Calculated properties

1. Ge<sub>9</sub>C (Cm): DFT (PBE) volume of the unit cell (20 atoms) 434.5 Å³, volume per atom 21.73 Å³
2. V<sub>2</sub>Ni<sub>6</sub>Pt (C2/m): r2SCAN meta-GGA cell volume 205.6 Å³, number of formula units Z 2, volume per atom 11.42 Å³
3. PbLa<sub>3</sub>Mo<sub>6</sub>O<sub>24</sub> (P1): r2SCANh cell volume V 1015 Å³, number of formula units Z 2, volume per atom 14.93 Å³
4. Mg<sub>2</sub>SSe (P3m1): r2SCAN meta-GGA cell volume 97.30 Å³, number of atoms in the cell 4
5. Mn<sub>2</sub>ZnAl (P4/mmm): r2SCAN meta-GGA volume of the conventional unit cell 55.40 Å³, number of formula units Z 1
6. B2NAs (Pmn21): MACE-MPA-0 (machine-learned potential) (remark: doubtful: it relaxed to a cell whose proportions differ from the given one's by over 8%) volume of the unit cell 78.67 Å³, number of formula units Z 2
7. Cd<sub>6</sub>S<sub>3</sub>Se<sub>2</sub>Te (P3m1): PET-MAD-S 1.6 (machine-learned potential) cell volume V 335.5 Å³, number of formula units Z 1
8. LaEu<sub>2</sub>Rh (Cmcm): r2SCAN meta-GGA unit cell volume 521.4 Å³, number of formula units Z 4
9. CePmN<sub>2</sub> (R-3m): r2SCAN meta-GGA unit cell volume (hexagonal axes) 196.9 Å³, number of formula units Z 3
10. LaP (P6<sub>3</sub>/mmc): r2SCAN meta-GGA cell volume 114.8 Å³, number of formula units Z 2
11. K<sub>3</sub>RbGe<sub>2</sub>As<sub>4</sub> (Cm): PET-MAD-S 1.6 (machine-learned potential) cell volume 635.5 Å³, number of formula units Z 2, volume per atom 31.78 Å³
12. CsRb (Pmma): r2SCAN meta-GGA volume of the unit cell (4 atoms) 431.8 Å³
13. IrCuSn<sub>4</sub> (I4/mcm): r2SCAN meta-GGA unit-cell volume 489.4 Å³, number of formula units Z 4, volume per atom 20.39 Å³
14. KF (Fm-3m): DFT (PBEsol) volume of the conventional unit cell (8 atoms) 148.2 Å³
15. NbZrSi<sub>2</sub>O<sub>8</sub> (I-4m2): DFT (PBEsol) cell volume (24 atoms) 257.5 Å³
16. Ba2CuAgGe6 (Amm2): PET-MAD-S 1.6 (machine-learned potential) cell volume (20 atoms) 442.3 Å³
17. L12 FePt3 (Pm-3m): MACE-MPA-0 (a learned potential that was trained on PBE), at its own relaxed structure and not DFT's volume of the unit cell 59.80 Å³, number of atoms in the cell 4
18. Ba3(PO4)2 (R-3m): r2SCAN+rVV10 unit cell volume (hexagonal axes) 565.1 Å³, number of atoms in the cell 39
19. GeF<sub>4</sub> (I-43m): PBEsol+D3 unit cell volume (Z = 2) 158.0 Å³
20. FeRh<sub>2</sub>Al<sub>4</sub> (I4/mmm): MACE-MPA-0 (machine-learned potential) unit cell volume 202.3 Å³, number of formula units Z 2
21. CsCl-type OsSi: DFT-LDA cell volume 25.21 Å³, number of atoms in the cell 2, volume per atom 12.60 Å³
22. GeHfO<sub>4</sub> (P6<sub>3</sub>mc): r2SCAN meta-GGA unit cell volume (Z = 2) 302.1 Å³
23. Mg<sub>2</sub>FeO<sub>3</sub> (Cm): r2SCAN+U unit cell volume 230.9 Å³, number of formula units Z 4
24. Ti<sub>2</sub>MnRh<sub>2</sub>CuGa<sub>2</sub> (P-4m2): r2SCAN meta-GGA cell volume V 107.6 Å³, number of formula units Z 1
25. In2Br4ICl (Cm): rVV10 cell volume V 517.1 Å³, number of atoms in the cell 16, volume per atom 32.32 Å³
26. UAgSn (P6<sub>3</sub>/mmc): SCAN+rVV10 cell volume V 128.6 Å³, number of atoms in the cell 6, volume per atom 21.43 Å³
27. CuSbS2O8 (Pm): DFT (PBEsol) conventional cell volume 154.6 Å³, number of formula units Z 1, volume per atom 12.88 Å³
28. Hf<sub>3</sub>Nb<sub>2</sub>C<sub>2</sub>N<sub>3</sub> (Imm2): r2SCAN meta-GGA unit-cell volume (20 atoms) 230.0 Å³
29. K3LuTa2O8 (P-3m1): r2SCAN meta-GGA unit-cell volume (Z = 1) 239.9 Å³
30. BaAgCuSb<sub>2</sub> (P4/nmm): AM05 volume of the conventional unit cell (Z = 2) 242.4 Å³
31. TiNb<sub>2</sub>C<sub>3</sub> (P-3m1): DFT (PBEsol) unit cell volume 63.96 Å³, number of formula units Z 1
32. Rb<sub>3</sub>LaCl<sub>6</sub> (R-3): DFT (PBEsol) volume of the conventional unit cell (hexagonal axes) 1116 Å³, number of atoms in the cell 30